| formula | space group | system | functional | remark | result | lab value |
|---|---|---|---|---|---|---|
| Mg2BeZnSe4 | I-42m | - | PBEsol | - | hole eff. mass (directional harmonic avg.) 0.415 m_e; G_Hill 22.89 GPa; VRH Young's modulus 60.70 GPa; second-order elastic constant C11 74.91 GPa; second-order elastic constant C12 48.74 GPa | - |
| AgNiF3 | Cmcm | - | r2SCAN+U | - | vibrational free energy F_vib at T = 50 K 43 meV per atom; vibrational free energy F_vib at T = 100 K 40 meV per atom; vibrational free energy F_vib at T = 200 K 25 meV per atom; vibrational free energy F_vib at T = 298 K 0.0 meV per atom; vibrational free energy F_vib at T = 600 K -116 meV per atom; vibrational free energy F_vib at T = 1000 K -328 meV per atom | - |
| TaNb3Te8 | P-6m2 | - | r2SCAN+rVV10 | - | ħω_p 1.67 eV; rms band velocity at the Fermi level 2.53 ×10⁵ m/s; product of resistivity and mean free path 47.6 ×10⁻¹⁶ Ω m²; minimum plasma frequency 0.38 eV; largest principal plasma frequency 2.03 eV; resistivity–mean free path product along the best axis 32.4 ×10⁻¹⁶ Ω m² | - |
| LaYO3 | P21/m | - | HSE06+BSE | doubtful | E_b (lowest direct exciton) 0.651 eV; n at 589 nm including e–h interaction 2.085 | - |
| Bi4V2O11 | P21/c | - | r2SCAN | - | stiffness coefficient c44 23.0 GPa; stiffness coefficient c55 40.1 GPa; stiffness coefficient c66 37.1 GPa; stiffness coefficient c15 -25.4 GPa; stiffness coefficient c25 -1.9 GPa; stiffness coefficient c35 6.0 GPa | - |
| HfPt4Se10 | P-3m1 | neutral Hf-on-Pt antisite defect (Hf_Pt) (site 1 of 2), 45-atom supercell | r2SCAN+D3(BJ)-ATM | - | density of electronic states g(E) within roughly 0.4 eV on either side of the Fermi level 0.153 states/eV per atom | - |
| cubic Na2MoO4 | - | - | vdW-DF-cx | - | computed minimum direct energy gap 4.43 eV | optical gap 4.57 eV (absorption edge from [F(R)hv]^2 plot, UV-Vis diffuse reflectance) |
| orthorhombic CaZrO3 | - | - | HSE06+BSE | - | E_b (lowest direct exciton) 0.604 eV; spectral position of the lowest-energy bright exciton 5.098 eV; n at 589 nm including e–h interaction 2.096 | refractive index 2.05 (orthorhombic perovskite, at 589 nm, least principal value) |